| crystal | symmetry | system | theory | result |
|---|---|---|---|---|
| Y2In3 | Fdd2 | - | r2SCAN | N(E_F) 0.67 per eV per atom |
| Zn2SnTa2O8 | C2/c | - | r2SCAN | V_zz(Zn) 7.36 ×10²¹ V/m²; quadrupole asymmetry parameter for zinc 0.22; magnitude of C_Q(Zn) 21.7 MHz; highest NQR transition frequency for Zn 6.45 MHz; V_zz(Sn) 1.96 ×10²¹ V/m²; quadrupole asymmetry parameter for tin 0.16 |
| TaMo2Se6 | Cm | - | rVV10 | formation energy -0.6 eV/atom |
| LaPt | Cmcm | - | optB88-vdW | electronic DOS in a window of about ±0.2 eV centered on the Fermi energy 0.717 states/eV per atom; average electron speed at the Fermi level 5.447 10⁵ m/s |
| Sc3N2 | R-3m | - | rev-vdW-DF2 | theoretical density 3.84 g/cm³; ΔE vs. competing phases 38 meV per atom; electronic density of states at the Fermi level N(E_F) 0.62 per eV per atom |
| RuPd3Ge2Si2 | P4mm | -0.75% biaxial strain in the (001) plane | PBEsol | cell parameter a 3.317 Å; c 10.38 Å; theoretical density 9.042 g/cm³; ⟨d_NN⟩ 2.478 Å; distance from palladium to the closest atom in its first coordination shell 2.477 Å; largest Pd–ligand distance in the first coordination shell 2.955 Å |
| LiSr2ReN4 | P21/m | - | r2SCAN | B/G 1.84; speed of sound (longitudinal) 4.91 km s⁻¹; speed of sound (transverse waves) 2.76 km s⁻¹; mean acoustic wave velocity 3.07 km s⁻¹; Θ_D 371 K; minimum lattice thermal conductivity 0.96 W/(m K) |
| LaNiRu2Ga4 | R-3m | - | r2SCAN | interband contribution to ε_2 at 0.5 eV 55; interband contribution to ε_2 at 0.75 eV 34; interband contribution to ε_2 at 1 eV 30; interband contribution to ε_2 at 1.25 eV 25; interband contribution to ε_2 at 1.5 eV 22; interband contribution to ε_2 at 2 eV 15 |
| Ir3Zn5 | Cmmm | - | r2SCAN | C11 229 GPa; C12 187 GPa; C13 154 GPa; C22 264 GPa; C23 151 GPa; C33 273 GPa |
| PdPtZn | Cmcm | - | r2SCAN | ħω_p (intraband, unscreened) 6.78 eV; minimum Drude plasma frequency over polarization directions 6.67 eV; Q_LSP (−ε′/ε″) at 633 nm 0.43; solar-weighted absorptance of an optically thick sample 33 %; visible light transmission (VLT) through a 10 nm film 27 %; spectral width of the hyperbolic regime 0.00 eV |
| Tb3Se4 | I-43d | - | r2SCAN | abs. cross section per particle volume (small sphere in water, 400–700 nm) 4.7 μm²/μm³; abs. cross section per particle volume (small sphere in water, 700–1350 nm) 10 μm²/μm³ |
| Ba7In4 | P-6m2 | - | r2SCAN | N(E_F) 0.61 per eV per atom |
| orthorhombic calcium zirconate | - | Zr 3d5/2 | HSE06 | binding energy with respect to the top of the valence band 177.35 eV |
| InGaP2(100) [zincblende (110)] on top of HfS2(0001) | - | - | r²SCAN+rVV10 with HSE06 band edges | valence band offset ΔE_v (positive if lower in the substrate) 1.10 eV; conduction band offset ΔE_c (positive if lower in the substrate) 1.03 eV |
| Sr2Au6InGa | C2/m | - | r2SCAN | formation energy -0.5 eV/atom |
| BaRh2As2 | C2/c | - | r2SCAN | intraband plasma frequency 2.42 eV; r.m.s. Fermi speed 3.40 ×10⁵ m/s; product of electrical resistivity ρ and carrier mean free path λ 30.4 ×10⁻¹⁶ Ω m²; minimum plasma frequency 2.13 eV; ω_p,max 2.69 eV; product of resistivity and electron mean free path along the most favourable axis 25.5 ×10⁻¹⁶ Ω m² |